Simulation summary

In2S5 [C2/m] by r2SCAN+rVV10 → total spin moment 0.00 μB/formula unit
FePtNi2 [Pmmm] by DFT (PBE) (remark: another spin order may be lower) → total spin moment per formula unit 4.32 μB
BiMoBO6 [P2_1] by r2SCAN+rVV10 → net magnetic moment 0.00 μB per formula unit
K2Na2ZnP2 [R-3m] by r2SCAN+rVV10 → total magnetization 0.00 μB per formula unit
Ca5Al2Sb [I4/mcm] by r2SCAN meta-GGA → magnetic moment per formula unit 1.87 μB
Sc3GaO6 [R-3] by r2SCAN meta-GGA → total magnetic moment per formula unit 0.00 μB
CuFe2O2(PO4)2 [P2_1/c] by r2SCAN+U → total spin moment 0.00 μB per formula unit
RbGeH [P2_1/m] by r2SCAN meta-GGA → total spin moment per formula unit 0.00 μB